Computed values

Rb4SnS4 (P-43n); r2SCAN+rVV10 shifted to the HSE06 gap; direct absorption onset at α = 10 μm⁻¹: 4.15 eV; direct optical absorption coefficient α at λ = 589 nm: 0.00 per μm; ideal PCE at 0.5 μm absorber thickness (direct transitions only): 0.3 %
Sc2SiS (Cmcm); r²SCAN; optical reflectivity R at 450 nm: 36 %; optical reflectivity R at 550 nm: 37 %; optical reflectivity R at 633 nm: 43 %; optical reflectivity R at 650 nm: 43 %
Ga3Al2Bi3Sb2 (C2), +2.4% biaxial strain in the (001) plane; r²SCAN; longest Ga–neighbour distance in the first coordination sphere: 2.780 Å; strain component in the direction normal to (001): -1.755 %
Mg7NiO8 (P4/mmm); r2SCAN+DMFT at 600 K; magnetic-ion contribution to the states at the poorer edge of the DMFT gap (0 if there is no gap or a wide band sets it): 47 %
Sr3CoRuO6(0 0 1) surface (C2/c), O-terminated, with SrCo beneath, from the bulk band edges; r2SCAN+U; surface ionization potential: 3.2 eV
beta-Sr2SiO4 (P2_1/c), S substitutional on O (site 3 of 4), 1 of 16 replaced; r²SCAN; cell length a: 5.651 Å; lattice parameter b: 7.383 Å; c-axis lattice parameter: 11.29 Å; mean shortest interatomic distance from the doping site: 2.056 Å; volume change per atom: 5.293 %
HfZrO4 (Pc), Sc substitutional on Hf adjacent to an Y substitutional on Hf, ordered alloy phase; r²SCAN; metastable E(1-/0) - E_VBM: -0.01 eV; metastable E(2-/1-) - E_VBM: 0.33 eV
Cs3K(NO3)2 (P-3m1); r²SCAN; energy above the convex hull: 29 meV/atom; cohesive energy: 3.51 eV/atom; D_calc: 3.82 g/cm3
ScAs on top of AlP(001); r2SCAN with HSE06 band edges (remark: this method failed a lab check: a barrier's change between two contacts on one III–V crystal; this method failed a lab check: a barrier's change between two nitrides or other such compounds on Si or Ge); barrier height Φ_Bn: 1.05 eV; barrier height Φ_Bp: 1.21 eV
FeSiP3O11 (R-3c); HSE06; ion-clamped dielectric constant: 2.72; optical index n: 1.65; birefringence: 0.008; optical reflectivity at photon energies below E_g: 0.060; α_e: 17.1 Å³ per formula unit
VRh3(100) (Pm-3m) deposited on InP(100) (F-43m); r2SCAN+rVV10 with HSE06 band edges (remark: this method failed a lab check: a barrier's change between two metals on one substrate); barrier height Φ_Bn: 0.87 eV; barrier height Φ_Bp: 0.51 eV
Y6ZnSn2 (P-62m); r²SCAN; spontaneous magnetization: 0.20 T; P(E_F): 70 %
AgPtH2Cl8 (C2/m); r2SCAN+rVV10; E(VB) − E(VB−1) in the spin channel of the valence-band maximum: 0.15 eV
SrGa4O7 (C2/c), electrons; HSE06 + SOC; 300 K Seebeck coefficient when doped to 1e+18 carriers per cubic centimeter: -368 μV K⁻¹; 300 K Seebeck coefficient when doped to 1e+19 carriers per cubic centimeter: -181 μV K⁻¹; 300 K Seebeck coefficient when doped to 1e+20 carriers per cubic centimeter: -53 μV K⁻¹
ScZnIn (P6_3/mmc); r²SCAN; average Bader volume per Sc atom: 13.0 Å³; average Bader volume per Zn atom: 19.7 Å³; average Bader volume per In atom: 26.6 Å³
orthorhombic AgAlO2; r²SCAN; longitudinal piezoelectric e constant maximised over direction: 0.58 C m⁻²; largest longitudinal piezoelectric modulus d: 7.9 pC/N; maximum shear piezoelectric coefficient d: 11.7 pC/N; magnitude of the hydrostatic piezoelectric coefficient d_h: 1.1 pC/N; max. longitudinal piezo voltage constant g: 90.1 mV m/N; max. coupling kt²: 2.1 %